Calculated properties

Q: What does r2SCAN+rVV10 give for KNpS3 (space group Pm-3m)?
A: The total spin moment is 2.0 μB/formula unit.

Q: What does GGA-PBE give for Co3Pt2Cu3 (space group P4mm)?
A: The total spin moment per formula unit is 5.78 μB.

Task: estimate the r2SCAN+rVV10 result for SnTe3Tl2 (space group Pnma).
Answer: magnetic moment 0.00 μB per formula unit

Q: What does r2SCAN+rVV10 give for BeGe5Mn6Nb6 (space group P-62m) (remark: the magnetic order is undecided)?
A: The net moment is 0.00 μB/formula unit.

Q: What does r2SCAN+rVV10 give for ZnHfN2 (space group P3m1)?
A: The net magnetic moment is 0.00 μB per formula unit.

Q: What does HSE give for LaNaTe2 (space group R-3m)?
A: The total spin moment is 0.00 μB per formula unit.

Q: What does r2SCAN+rVV10 give for CuNa2Te2 (space group Cmce)?
A: The net magnetic moment is 0.00 μB per formula unit.

Q: What does r²SCAN give for FeGa4Pt3 (space group R3) (remark: the magnetic order is undecided)?
A: The total spin moment is 0.00 μB/formula unit.

Task: estimate the SOGGA result for CoSnTe4Tl2 (space group I-42m).
Answer: magnetic moment per formula unit 0.00 μB

Task: estimate the r2SCAN+rVV10 result for BaPt2As (space group I41/amd).
Answer: total magnetic moment 0.00 μB per formula unit

Task: estimate the r2SCAN+rVV10 result for NiCuCd2Zn2 (space group P4mm).
Answer: magnetic moment 0.00 μB/formula unit

Q: What does r²SCAN give for AgAuZn2 (space group P4/mmm)?
A: The total spin moment is 0.00 μB/formula unit.

Q: What does r2SCAN+rVV10 give for Ga4KRh6Te2 (space group P4/mmm) (remark: the magnetic order is undecided)?
A: The magnetic moment per formula unit is 0.33 μB.

Task: estimate the GGA-PBEsol result for LuCoC2 (space group Amm2).
Answer: total magnetic moment 0.00 μB per formula unit

Task: estimate the r²SCAN result for Co4FePt (space group F-43m) (remark: another spin order may be lower).
Answer: total magnetic moment 11.00 μB per formula unit

Q: What does GGA-PBEsol give for CoGaPtZn (space group F-43m) (remark: not the ground state)?
A: The magnetic moment per formula unit is 0.46 μB.

Q: What does r²SCAN give for HgWO4 (mercury tungstate) (space group C2/c)?
A: The total magnetic moment is 0.00 μB per formula unit.

Task: estimate the r²SCAN result for skutterudite Co2Ge3Te3 (space group R-3).
Answer: magnetic moment per formula unit 0.00 μB

Q: What does r²SCAN give for BeMgO4Zn2 (space group Pmn21)?
A: The net magnetic moment per formula unit is 0.00 μB.

Task: estimate the v2-sregTM result for CdNi6Zn (space group P-6m2) (remark: another spin order may be lower).
Answer: magnetic moment per formula unit 2.66 μB

Q: What does r2SCAN+rVV10 give for SbTeS5 (space group P1)?
A: The total spin moment per formula unit is 0.00 μB.

Task: estimate the r²SCAN result for Nb3O10Pb2Tl (space group C2/m).
Answer: magnetic moment 0.00 μB/formula unit

Task: estimate the r²SCAN result for Ca2Mg2NiAs3 (space group P63/mmc) (remark: the magnetic order is undecided).
Answer: total magnetic moment 0.5 μB per formula unit

Q: What does r2SCAN+U give for brannerite-type copper metavanadate (space group C2/m)?
A: The net magnetic moment is 0.00 μB per formula unit.